crystal	symmetry	system	functional	remark	result
rhombohedral WSi2N4	R3m	C dopant on a N site	a hydrogen-like model (on r²SCAN+rVV10's band mass)	a hydrogen-like estimate	depth of the defect's deepest level from the nearer band edge 0.18 eV; E_A − E_V of the dopant 0.18 eV
cubic CO2 (carbon dioxide)	Pa-3	H interstitial defect	r²SCAN+rVV10, against HSE06's band edges	-	depth of the defect's deepest level from the nearer band edge 3.87 eV; donor transition level below the conduction band minimum 4.87 eV; acceptor level above the VBM 5.34 eV; defect formation energy of interstitial hydrogen in the +1 charge state for E_F at the top of the valence band -1.22 eV
orthorhombic ScSeBr	Pmmn	H interstitial defect	r²SCAN+rVV10, against HSE06's band edges	-	depth of the defect's deepest level from the nearer band edge 0.89 eV; donor transition level below the conduction band minimum 0.89 eV; acceptor level above the VBM 1.48 eV; defect formation energy of interstitial hydrogen in the +1 charge state for E_F at the top of the valence band 0.54 eV